[fully quasi-harmonic phonons in HSE06 (with r2SCAN's k-mesh correction)] spinel zinc cobaltite: average linear thermal expansion coefficient at 300 K (HSE06, full QHA) = 4.8 ×10⁻⁶ K⁻¹